Calculated properties

Formula & Space group & Case & Theory & Remark & Result \\
\hline
MgAs4 & P41212 & electrons & r²SCAN with spin–orbit coupling & The undoped crystal's own electrons and holes change the coefficient by 10 μV/K or more up to 10¹⁸ per cm³ at 900 K, and the second set's often at heavier doping and lower temperature too. Those values hang on the gap, and on giving electrons and holes the same relaxation time. r2SCAN usually makes a gap too narrow. HSE06 gives these bands a gap of 1.45 eV & Seebeck coefficient at 900 K and a carrier concentration of 1e+18 cm⁻³ -618 μV K⁻¹; Seebeck coefficient at 900 K and a carrier concentration of 1e+19 cm⁻³ -518 μV K⁻¹; Seebeck coefficient at 900 K and a carrier concentration of 1e+20 cm⁻³ -322 μV K⁻¹; Seebeck coefficient at 900 K and a carrier concentration of 1e+21 cm⁻³ -145 μV K⁻¹ \\
ZrTaN & P4/nmm & - & DFT (r2SCAN) & - & 450 nm reflectance 40 %; 550 nm reflectance 54 %; 633 nm reflectance 59 %; 650 nm reflectance 59 % \\
K$_2$NaInAs$_2$ & Ibam & - & HSE06 with spin–orbit coupling & - & a-axis electrical conductivity per relaxation time σ/τ of the undoped material at 900 K 0.0016 ×10¹⁸ per Ω m s; ratio of b-axis electrical conductivity to relaxation time at 900 K without doping 0.0014 ×10¹⁸ per Ω m s; intrinsic electrical conductivity in the c direction divided by the relaxation time at 900 K 0.0017 ×10¹⁸ per Ω m s \\
WCrSi$_2$ & P4mm & - & DFT (r2SCAN) & - & average net Bader charge per W atom 0.03 e; average net Bader charge per Cr atom 0.39 e; average net Bader charge per Si atom -0.21 e \\